DFT results

Formula, Symmetry, System, Theory, Remark, Result
CuAu-I AlGaAs2, -, Vac_As, r2SCAN with HSE06 band edges, further charges may be stable, emission width at 300 K (hole capture at charge 0) 0.33 eV
NiBi, Cmcm, "(100) surface, 9.2 Å film", PET-OMat-S (machine-learned potential), -, surface energy 0.72 J/m²
VRbCl5, No. 44, -, r2SCAN+U+rVV10, -, magnetisation 0.050 T
ScTi4N6, Cmcm, -, r²SCAN, -, reflectance (450 nm) 39 %; reflectance (550 nm) 32 %; reflectance (633 nm) 28 %; reflectance (650 nm) 28 %
Ti2Fe4O9, No. 9, -, HSE06, -, sizes of the largest moments within atomic spheres (Fe) 3.96 μB; sizes of the largest moments within atomic spheres (O) 0.14 μB
NdSr2SbO6 (010), No. 14, "O-terminated, with O and SrO beneath", r²SCAN, -, surface energy 1.22 J/m²
BeLi2SiSe4, No. 82, -, r2SCAN+D3(BJ), -, mean electron effective mass 0.41 electron masses
Ti5ScN6 (10-1), No. 12, -, r²SCAN, -, surface energy 1.48 J/m²
SnNiS, No. 198, -, r²SCAN, -, volume 17.0 Å³ per atom
F-43m GaP(110) on I41/amd BaCu2O2(001), -, -, r2SCAN+rVV10, -, work of separation 1.09 J/m²; shortest distance across 1.89 Å; interface dipole 1.46 eV
rhombohedral cesium germanium bromide, -, -, r²SCAN, -, powder d 23.8 pm/V; largest d with pump and harmonic polarised alike 30.8 pm/V; Miller ratio 0.353 pm/V
FeRu2V5, No. 139, -, MACE-MPA-0 (machine-learned potential), -, bulk modulus 249 GPa
Rh5Mg2B2P, No. 127, -, r²SCAN, -, formation energy -0.67 eV per atom
Ba2BiV2O11P, No. 14, -, r²SCAN, -, formation energy -2.71 eV per atom
SnCa2SrO, No. 123, -, r²SCAN, -, nearest neighbours (Ca–O) 2.44 Å; nearest neighbours (Sr–O) 2.52 Å; nearest neighbours (Sr–Sn) 3.45 Å
Y2Co2SnSiC, Cm, -, r²SCAN, -, states at Fermi level with spin-orbit coupling 0.50 per eV per atom
InYS3, No. 11, p-type transport, HSE06 + SOC, -, Seebeck coefficient at 900 K (doping 1e+18 per cm³) 755 μV/K; Seebeck coefficient at 900 K (doping 1e+19 per cm³) 557 μV/K; Seebeck coefficient at 900 K (doping 1e+20 per cm³) 361 μV/K; Seebeck coefficient at 900 K (doping 1e+21 per cm³) 179 μV/K
BiPtBaO6, No. 149, -, r²SCAN, -, lattice constant a 5.458 Å; lattice constant c 5.754 Å; density 7.130 g/cm³; mean distance to the nearest neighbour 2.075 Å
Mg2CuBaSe4, No. 63, -, r²SCAN, -, nearest neighbours (Cu–Se) 2.38 Å; nearest neighbours (Mg–Se) 2.74 Å; nearest neighbours (Ba–Se) 3.22 Å
trititanium pentoxide, No. 13, -, r2SCAN+U, -, net magnetic moment 0.00 μB per atom
MnAsO4·H2O, C2/c, -, r2SCAN+U and HSE06, -, electronic permittivity 3.31; ionic permittivity 4.10; refractive index 1.82; birefringence 0.188; reflectance below the gap 0.085; electronic polarisability 9.99 Å³ per formula unit
MgMo3S4, P-1, -, r²SCAN, -, volume 17.7 Å³ per atom
lithium metaarsenite, No. 14, -, r2SCAN+rVV10, -, formation energy -1.77 eV per atom
FeNiPt, Cm, -, r²SCAN, -, states at the Fermi level per eV per atom of its element (Fe 3d) 0.73; states at the Fermi level per eV per atom of its element (Ni 3d) 0.75; states at the Fermi level per eV per atom of its element (Pt 5d) 0.29
Ta4Ni2N, Fd-3m, -, r²SCAN, -, quadrupole coupling size (N) 0.082 MHz; highest NQR line (N) 0.061 MHz
MnNiEu2O6, No. 14, -, r2SCAN+U, -, "electrons per atom (filled shells, Mn 3d) 4.8; band centre from the valence band top (filled shells, Mn 3d) -4.15 eV; electrons per atom (filled shells, O 2p) 4.9; band centre from the valence band top (filled shells, O 2p) -2.85 eV"
Al6Cu2AgNi, No. 156, "Au_Ni, 1 in 4", LDA, -, density of states within about 0.4 eV of the Fermi level 0.286 states/eV per atom
Sn2Fe3Li5O10, No. 2, -, HSE06, -, sizes of the largest moments within atomic spheres (Fe) 4.00 μB; sizes of the largest moments within atomic spheres (O) 0.16 μB
amorphous Si61La30B9 oxide, -, -, r2SCAN+rVV10, a learned potential made the glass, density 3.727 g/cm³; Young's modulus 66.763 GPa; mean coordination of the cations 4.829; mean bond length 1.999 Å; formation energy -3.199 eV/atom
VPO4·H2O, No. 15, -, r2SCAN + SOC, -, "orbital moments (spins along b, V) -0.031 μB"
Ru(0001) on BaO-ended BaZrO3(001) (cubic perovskite structure), -, -, r2SCAN+rVV10, -, spacing 2.66 Å
VTi5C3, No. 12, -, r²SCAN, -, states at the Fermi level per eV per atom of its element (Ti 3d) 0.77; states at the Fermi level per eV per atom of its element (V 3d) 0.89; states at the Fermi level per eV per atom of its element (C 2p) 0.051